Computed values

LaCo$_2$SbAs in P4/nmm, 121Sb Mössbauer spectrum by r2SCAN => isomer shift against InSb (Sb) 2.18 mm/s, quadrupole coupling (Sb) -0.99 mm/s, field gradient Vzz (Sb) 2.25 ×10²¹ V/m², field gradient's asymmetry (Sb) 0.38
Sr$_2$MgSbO$_6$ in Fm-3m, 121Sb Mössbauer spectrum by r2SCAN => isomer shift against InSb (Sb) 8.93 mm/s, quadrupole coupling (Sb) 0.00 mm/s
Tl$_3$YSb$_2$S$_6$ in C2/m, 121Sb Mössbauer spectrum by r²SCAN+rVV10 => isomer shift against InSb (Sb) -8.53 mm/s, quadrupole coupling (Sb) 0.32 mm/s, field gradient Vzz (Sb) -0.74 ×10²¹ V/m², field gradient's asymmetry (Sb) 0.17
Ca$_6$RhSb$_2$ in P-62m, 121Sb Mössbauer spectrum by r²SCAN+rVV10 => isomer shift against InSb (Sb) 1.45 mm/s, quadrupole coupling (Sb) 0.68 mm/s, field gradient Vzz (Sb) -1.54 ×10²¹ V/m², field gradient's asymmetry (Sb) 0.00